Q: What does r²SCAN+rVV10 give for BaAsSe3 in P21/c (300 K)?
A: The cubic anharmonicity of the forces at classical thermal amplitudes as a percentage of the harmonic term is 19, the four-phonon percentage of the total scattering rate of heat-carrying phonons is 10 and the percentage of lattice thermal conductivity from wave-like tunnelling is 14.